Simulation summary

formula & space group & case & theory & remark & result \\
\hline
Te$_{17}$Se$_{12}$ & P1, #1 & - & hybrid DFT (HSE06) & - & N$_{v}$*K* for holes (HSE06) 1.4; hole mass m$_{h}$ along the lowest-mass direction with the HSE06 hybrid functional 0.43 m0; m$_{h}$* in the heaviest direction (HSE06) 3.35 m0; smallest HSE06 direct gap between the top two valence bands near the band edge 0.12 eV; assured valence-band Fermi surface complexity factor N$_{v}$*K* from HSE06 1.4; assured hole density-of-states effective mass (HSE06) 1.18 m0 \\
Y$_{5}$CuPb$_{3}$ & P6$_{3}$/mcm, #193 & - & DFT (r2SCAN) & - & real part of the relative permittivity at 633 nm 2.6; ε″(633 nm) 17 \\
Cd$_{2}$PaVO$_{6}$ & R3, #146 & - & r²SCAN shifted to the HSE06 gap & - & ordinary refractive index at 589 nm 2.24; real part of the refractive index for E ∥ c at 589 nm 2.21 \\
Ti$_{2}$FeNiSb$_{2}$ & R3m, #160 & - & DFT (r2SCAN) & - & Frohlich coupling strength for holes 0.354; binding energy of the hole polaron 14 meV; polaron mass for holes 1.3 m0; mean energy of the longitudinal polar phonons 41 meV \\
LiPdH & P4/mmm, #123 & - & hybrid DFT (HSE06) & - & calculated electronic band gap 0.00 eV \\
Ba$_{2}$GaSb$_{2}$ & Ibam, #72 & - & r²SCAN+rVV10 & - & single-crystal elastic constant C44 8.7 GPa; single-crystal elastic constant C55 11.1 GPa; single-crystal elastic constant C66 11.3 GPa \\
Y$_{4}$Ru$_{3}$Rh & Pmmm, #47 & - & DFT (r2SCAN) & - & shear modulus 50.0 GPa; Young's modulus E 132 GPa; Poisson's ratio ν 0.32; ρ$_{calc}$ 8.07 g/cm^3; modulus of hydrostatic compression 119 GPa; universal elastic anisotropy index 0.38 \\
ScInO3 & R-3 & Mg on In's site & r²SCAN with HSE06 band edges & further charges may be stable & emission FWHM at 300 K for electron capture in charge state 0 0.65 eV \\